First-principles data

1. CaFeGe2 in P21/m, No. 11: r2SCAN magnetic moment per formula unit 0.00 μB
2. Li17Al17As4Se8S20 in P-42m: r2SCAN magnetic moment per formula unit 0.00 μB
3. Ca2CdBi2 in Pm, No. 6: r2SCAN net magnetic moment per f.u. 0.00 μB
4. MgCdS2 in P-4m2, No. 115: r2SCAN+rVV10 magnetic moment per formula unit 0.00 μB
5. TiCu4 in Pnma, No. 62: r2SCAN net moment per formula unit 0.00 μB
6. Sc5Te in Cm, No. 8: r2SCAN net magnetisation 0.02 μB per formula unit
7. LiNi5 in Cmmm, No. 65: PBEsol+SOC (remark: another spin order may be lower) net magnetic moment per f.u. 2.57 μB
8. joséite-B (Bi4Te2S): r2SCAN+D4 net moment per formula unit 0.00 μB
9. MnAlPb in I4mm, No. 107: BEEF-vdW (remark: doubtful: it relaxed to a cell whose proportions differ from the given one's by over 8%; another spin order may be lower) net magnetic moment 3.55 μB/formula unit
10. MgGa2I8 in C2/m, No. 12: r2SCAN+rVV10 magnetic moment 0.00 μB per formula unit
11. KMnTc2O8 in P-3m1, No. 164: r2SCAN total spin moment 4.00 μB per formula unit
12. K2Cu(SO4)Cl2 in Pnma: r2SCAN magnetic moment 1.0 μB/formula unit
13. LuGaO2 in P63/mmc: r2SCAN net moment per formula unit 0.00 μB
14. TaNbB4 in Pmmm: r2SCAN magnetic moment per formula unit 0.00 μB
15. Ba2VS4 in P21/m: r2SCAN+rVV10 total magnetic moment 1.00 μB/formula unit
16. CdGe2O5 in P-1: r2SCAN net magnetic moment 0.00 μB/formula unit
17. La3AuN in Cmcm, No. 63: PBEsol magnetic moment per formula unit 0.00 μB
18. KBaPt in Cmcm, No. 63: PBE net magnetic moment per f.u. 0.00 μB
19. Ti4TaN4 in I4/m, No. 87: PBEsol total magnetic moment 0.00 μB/formula unit
20. La2CrCoO6 in R-3: PBEsol total magnetic moment per formula unit 3.0 μB
21. NaAsTe2 in Cc: r2SCAN+rVV10 net magnetisation 0.00 μB per formula unit
22. CrPdAu2 in P4/mmm: LDA (VWN) (remark: other calculations of this phase find no net moment) total spin moment per formula unit 4.12 μB
23. CaPt2B in P6222, No. 180: r2SCAN total magnetic moment 0.00 μB per formula unit
24. NiGaO3 in P63/mmc, No. 194: HSE06 (remark: another spin order may be lower) magnetic moment 1.0 μB per formula unit